Calculated properties

formula & symmetry & theory & result \\
\hline
body-centered cubic W & - & SCAN & volume of the unit cell 30.94 Å³; number of atoms in the cell 2; volume per atom 15.47 Å³ \\
SiSe$_2$ & P6$_2$22 & PET-OMAD-S+D3(BJ) (machine-learned potential) & volume of the unit cell (9 atoms) 270.9 Å³ \\